Simulation summary

Task: estimate the r²SCAN result for tetragonal barium indium niobate in P4/mmm (remark: has imaginary modes).
Answer: most imaginary phonon frequency -233 cm-1, highest phonon frequency 792 cm-1 and highest longitudinal phonon frequency at gamma 751 cm-1

Task: estimate the r²SCAN result for rhombohedral Ba2MnS6Ti in R-3m (remark: has imaginary modes).
Answer: most imaginary phonon frequency -38 cm-1

Task: estimate the r2SCAN+U result for Al2CrF9 in P-3m1 (remark: has imaginary modes).
Answer: most imaginary phonon frequency -72 cm-1, highest phonon frequency 785 cm-1 and highest longitudinal phonon frequency at gamma 785 cm-1

Task: estimate the r²SCAN result for cubic perovskite neodymium aluminate in Pm-3m (remark: has imaginary modes).
Answer: most imaginary phonon frequency -191 cm-1, highest phonon frequency 825 cm-1 and highest longitudinal phonon frequency at gamma 786 cm-1

Q: What does r²SCAN give for monoclinic BaIr4S8 in C2/m (remark: has imaginary modes)?
A: The most imaginary phonon frequency is -27 cm-1 and the highest phonon frequency is 473 cm-1.

Q: What does r²SCAN give for orthorhombic magnesium hafnate in Pnma (remark: has imaginary modes)?
A: The most imaginary phonon frequency is -132 cm-1 and the highest phonon frequency is 769 cm-1.

Task: estimate the r²SCAN result for BiHfSnO6 in P42nm (remark: has imaginary modes).
Answer: most imaginary phonon frequency -372 cm-1

Q: What does r²SCAN give for hexagonal LaP3O9·3H2O in P-6 (remark: has imaginary modes)?
A: The most imaginary phonon frequency is -40 cm-1, the highest phonon frequency is 3739 cm-1 and the highest longitudinal phonon frequency at gamma is 3739 cm-1.

Task: estimate the r²SCAN result for orthorhombic Cu2La2O5 in Pbam (remark: has imaginary modes).
Answer: most imaginary phonon frequency -34 cm-1, highest phonon frequency 632 cm-1 and highest longitudinal phonon frequency at gamma 632 cm-1

Task: estimate the r2SCAN+U result for Ca2CrWO6 in P-1 (remark: has imaginary modes).
Answer: most imaginary phonon frequency -120 cm-1 and highest phonon frequency 845 cm-1

Q: What does r2SCAN+rVV10 give for 1T'-tantalum ditelluride (remark: has imaginary modes)?
A: The most imaginary phonon frequency is -24 cm-1 and the highest phonon frequency is 234 cm-1.

Q: What does r2SCAN+rVV10 give for monoclinic AsBiSe3 in P2_1/m (remark: has imaginary modes)?
A: The most imaginary phonon frequency is -88 cm-1, the highest phonon frequency is 252 cm-1 and the highest longitudinal phonon frequency at gamma is 252 cm-1.

Q: What does r2SCAN+U give for triclinic strontium cobalt tungstate in P-1 (remark: has imaginary modes)?
A: The most imaginary phonon frequency is -43 cm-1 and the highest phonon frequency is 842 cm-1.

Task: estimate the r²SCAN result for orthorhombic Nb6O16Sr in Amm2 (remark: has imaginary modes).
Answer: most imaginary phonon frequency -203 cm-1, highest phonon frequency 958 cm-1 and highest longitudinal phonon frequency at gamma 942 cm-1

Task: estimate the r²SCAN result for orthorhombic AsMg2O6Sb in Cmcm (remark: has imaginary modes).
Answer: most imaginary phonon frequency -29 cm-1, highest phonon frequency 996 cm-1 and highest longitudinal phonon frequency at gamma 990 cm-1

Task: estimate the r²SCAN result for hexagonal Ba3HfO9Ru2 in P6_3/mmc (remark: has imaginary modes).
Answer: most imaginary phonon frequency -771 cm-1

Task: estimate the r2SCAN+rVV10 result for tetragonal CaFSbTe2 in P4/nmm (remark: has imaginary modes).
Answer: most imaginary phonon frequency -64 cm-1

Q: What does r2SCAN+U+rVV10 give for orthorhombic Ni2O5Zn in Pmmn (remark: has imaginary modes)?
A: The most imaginary phonon frequency is -334 cm-1.

Task: estimate the r²SCAN result for rhombohedral barium hexafluorotitanate in R-3m (remark: has imaginary modes).
Answer: most imaginary phonon frequency -37 cm-1, highest phonon frequency 686 cm-1 and highest longitudinal phonon frequency at gamma 686 cm-1

Q: What does r2SCAN+rVV10 give for orthorhombic Ag2KNbSe4 in Ama2 (remark: has imaginary modes)?
A: The most imaginary phonon frequency is -25 cm-1, the highest phonon frequency is 321 cm-1 and the highest longitudinal phonon frequency at gamma is 321 cm-1.

Q: What does r2SCAN+U give for cubic F6InV in Fm-3m (remark: has imaginary modes)?
A: The most imaginary phonon frequency is -59 cm-1 and the highest phonon frequency is 682 cm-1.

Q: What does r2SCAN+U give for trigonal BaF6NiSr in P-31c (remark: has imaginary modes)?
A: The most imaginary phonon frequency is -41 cm-1, the highest phonon frequency is 438 cm-1 and the highest longitudinal phonon frequency at gamma is 438 cm-1.

Task: estimate the r²SCAN result for tetragonal F4KMoNaO2 in P4/nmm (remark: has imaginary modes).
Answer: most imaginary phonon frequency -102 cm-1, highest phonon frequency 956 cm-1 and highest longitudinal phonon frequency at gamma 956 cm-1

Task: estimate the r²SCAN result for tetragonal Cr2F2OSe2Sr2 in I4/mmm (remark: has imaginary modes).
Answer: most imaginary phonon frequency -43 cm-1